{"formula": "W3TeS5", "sg": "Pm", "xc": "r²SCAN+rVV10", "unit cell volume (18 atoms) [Å³]": 354.8, "volume per atom [Å³]": 19.71}
{"formula": "Zn3S2Te", "sg": "P6_3mc", "xc": "SevenNet-l3i5 (machine-learned potential)", "unit cell volume [Å³]": 280.6, "number of formula units Z": 2}